{"formula": "InGaAlSb3", "sg": "Imm2", "case": "Sb vacancy defect, 2b (0 0.5 0.91), allowed μ_i giving the lowest defect E_form", "xc": "r2SCAN+rVV10 with HSE06 band edges", "remark": "further charges may be stable", "ΔH_f (E_F = E_VBM + E_g/2) [eV]": 1.93}
{"formula": "orthorhombic lithium indium diselenide", "case": "F dopant on a Se site, 4a site at x = 0.08, y = 0.12, z = 0.37, growth conditions giving the lowest defect formation energy", "xc": "r2SCAN+rVV10 with HSE06 band edges", "ΔH_f (E_F = E_VBM + E_g/2) [eV]": 1.70}
{"formula": "Ca4P6O19", "sg": "P-1", "case": "Mg dopant on a Ca site, Wyckoff 2i, x = 0.03, y = 0.18, z = 0.15, growth conditions giving the defect its lowest formation energy", "xc": "r2SCAN with HSE06 band edges", "ΔH_f (E_F = E_VBM + E_g/2) [eV]": 0.49}
{"formula": "Hg2BeTe3", "sg": "Cmc21", "case": "Hg interstitial, at the chemical potential limit most favorable to the defect", "xc": "r2SCAN+rVV10 with HSE06 band edges", "ΔH_f (E_F = E_VBM + E_g/2) [eV]": 1.56}
{"formula": "Cu3Ga3Te4Se2", "sg": "C2", "case": "F on Te's site, site 4c at 0.08 0.75 0.09, in the growth that favours it most", "xc": "r2SCAN+rVV10 with HSE06 band edges", "ΔH_f (E_F = E_VBM + E_g/2) [eV]": 1.93}
{"formula": "SrSn(PO4)2", "sg": "C2/c", "case": "interstitial H atom, at the chemical potential limit most favorable to the defect", "xc": "r2SCAN with HSE06 band edges", "ΔH_f (E_F = E_VBM + E_g/2) [eV]": 0.87}
{"formula": "calcium metavanadate", "sg": "C2/m", "case": "La dopant on a Ca site, at the chemical potential limit most favorable to the defect", "xc": "r2SCAN with HSE06 band edges", "ΔH_f (E_F = E_VBM + E_g/2) [eV]": -0.19}
{"formula": "Ga7AlO12", "sg": "P-1", "case": "Ga vacancy, site 2i at 0.09 0.09 0.7, in the growth that favours it most", "xc": "r2SCAN with HSE06 band edges", "ΔH_f (E_F = E_VBM + E_g/2) [eV]": 4.58}